Computed values

PET-MAD-S 1.6 (machine-learned potential) predicts that Au4In2SnBi3Sb2 [I-42m] has a conventional cell volume (24 atoms) of 640.6 Å³.
r²SCAN predicts that triclinic Lu₇HfW₁₁SbO₄₈ [P1] has a unit-cell volume of 1354 Å³ and a number of formula units Z of 1.
PET-OMAD-S (machine-learned potential) gives CdZn2S3 [P3m1] a unit cell volume (6 atoms) of 125.8 Å³.
rev-vdW-DF2 gives hexagonal MnSTe [P6̄m2] a unit cell volume (6 atoms) of 116.1 Å³.
r²SCAN gives Hf [Fmm2] a cell volume (12 atoms) of 269.3 Å³ and a volume per atom of 22.44 Å³.
HISS predicts that monoclinic AgAuS₂ [C2/m] has a volume of the unit cell of 178.1 Å³, a number of atoms in the cell of 8 and a volume per atom of 22.26 Å³.
GGA-PBEsol gives orthorhombic BaCu₂InS₄ [I222] a unit-cell volume (16 atoms) of 342.9 Å³ and a volume per atom of 21.43 Å³.
HSE predicts that orthorhombic SrHfO₃ (strontium hafnate) [Cmcm] has a unit cell volume of 270.1 Å³ and a number of formula units Z of 4.